HSE06 run on CsAg₂F₃ [Immm] finished: unit cell volume (Z = 2) = 239.2 Å³
Stillinger-Weber (force field) run on HgCd3Se3Te [P3m1] finished: volume of the unit cell = 233.0 Å³, number of formula units Z = 1
PBEsol run on In₄ZrTe₄ [P-1] finished: cell volume V (Z = 1) = 269.5 Å³
MACE-MPA-0 (machine-learned potential) run on B2 TiNi [Pm-3m] finished: unit cell volume (2 atoms) = 27.45 Å³
SevenNet-l3i5 (machine-learned potential) run on LaYSc₂O₆ [P4/mmm] finished: conventional cell volume (Z = 1) = 132.6 Å³, volume per atom = 13.26 Å³
r2SCAN+rVV10 run on AcGaO [I4₁/amd] finished: unit-cell volume = 558.7 Å³, number of atoms in the cell = 24
PET-OMat-S (machine-learned potential) run on Mg₂AsI [R3m] finished: volume of the conventional unit cell (hexagonal axes) = 397.6 Å³, number of atoms in the cell = 12
r2SCAN+U+rVV10 run on HfV3OF17 [Pc] finished: unit cell volume (Z = 2) = 549.6 Å³
r²SCAN run on Sn₅Pb₄Si₃ [P3m1] finished: unit-cell volume = 396.8 Å³, number of formula units Z = 1, volume per atom = 33.06 Å³
PBEsol run on SnGeSiO₆ [P2] finished: volume of the conventional unit cell (9 atoms) = 155.5 Å³
PBE run on spinel CdCr2S4 [Fd-3m] finished: unit cell volume = 1096 Å³, number of formula units Z = 8
PBEsol run on MgTiO3 [C2/m] finished: unit cell volume (Z = 4) = 230.0 Å³